Simulation summary

We ran DFT-r2SCAN on CdZn₄S₂Te₃ [R3m] and found that its unit cell volume (hexagonal axes) is 782.0 Å³ and its number of atoms in the cell is 30. When ideal beta-cristobalite GeO2 [Fd-3m] is calculated with DFT-r2SCAN, the unit cell volume is 510.6 Å³ and the number of atoms in the cell is 24. When hauerite (manganese disulfide) [Pa3̄] is calculated with DFT-r2SCAN, the unit cell volume (12 atoms) is 222.1 Å³. We ran r²SCAN+rVV10 on In₈As₇N [F4̄3m] and found that its unit cell volume (Z = 4) is 1679 Å³. We ran PET-OMat-S (machine-learned potential) on PtNi₂GaAl₂ [Cmmm] and found that its unit cell volume is 158.2 Å³ and its number of atoms in the cell is 12. When Ba4Mg4CuAg3 [I4mm] is calculated with HSE12s, the unit cell volume (24 atoms) is 786.9 Å³. We ran DFT (LDA) on Ge₂TeSe [P4/mmm] and found that its unit cell volume (4 atoms) is 92.10 Å³. We ran DFT-r2SCAN on Cu2CoSnS4 [I-42m] (remark: not the ground state) and found that its unit cell volume is 310.3 Å³ and its number of formula units Z is 2. We ran r²SCAN+U+rVV10 on CuTiBr₄ [P2₁] and found that its unit cell volume is 304.7 Å³ and its number of formula units Z is 2. We ran DFT-r2SCAN on ScBe₃AlC₃ [R3m] and found that its unit cell volume (hexagonal axes) is 217.2 Å³, its number of formula units Z is 3 and its volume per atom is 9.050 Å³. When Mn₂AlAs₃ [P6̄m2] is calculated with DFT-PBEsol, the unit cell volume is 99.24 Å³ and the number of atoms in the cell is 6. When HfTa₂NbC₄ [Pmm2] is calculated with r²SCAN-L, the unit cell volume (Z = 1) is 92.02 Å³ and the volume per atom is 11.50 Å³. When K₃NbO₄ [I4/mmm] is calculated with MACE-MPA-0 (machine-learned potential), the unit cell volume is 268.2 Å³, the number of atoms in the cell is 16 and the volume per atom is 16.76 Å³. We ran DFT-r2SCAN on HfMo₂N₃ [P6₃22] and found that its unit cell volume is 127.0 Å³ and its number of formula units Z is 2. We ran DFT-HSE06 on Cu₄InSn₂Sb [I4/mmm] and found that its unit cell volume (Z = 2) is 320.1 Å³ and its volume per atom is 20.00 Å³. We ran DFT-r2SCAN on Mg₄ZrN₃ [R3̄m] and found that its unit cell volume (hexagonal axes) is 344.6 Å³, its number of formula units Z is 3 and its volume per atom is 14.36 Å³.